Simulation summary

* tetragonal La$_5$Ag$_4$Al [P4/mmm], (110) face, 10.6 Å thick: hybrid DFT (HSE06) (remark: doubtful: it includes the strain energy of another functional's geometry) surface energy 0.82 J/m²